Computed values

Calculations on Mn3TeO8 (C2/m) with DFT (PBEsol) (remark: not the ground state) yield a density of states within about 0.4 eV of the Fermi energy of 0.377 states/eV per atom, a spin polarization near the Fermi level of -10.88 % and a largest atomic spin magnetic moment of 2.701 μB. With BEEF-vdW, we obtain for Ni3Co2Pt (Pm) a density of states within about 0.4 eV of the Fermi energy of 1.222 states/eV per atom, a spin polarization near the Fermi level of -67.63 % and a largest atomic spin magnetic moment of 1.793 μB. With AM05, we obtain for ScTi5W2Zn4 (I4/mmm) a density of states within about 0.4 eV of the Fermi energy of 0.958 states/eV per atom, a spin polarization near the Fermi level of -0.81 % and a largest atomic spin magnetic moment of 0.292 μB. With DFT-LDA, we obtain for Hf4ZrTiN2 (Cmmm) (2 + 2 superlattice) a density of states within about 0.4 eV of the Fermi energy of 0.582 states/eV per atom.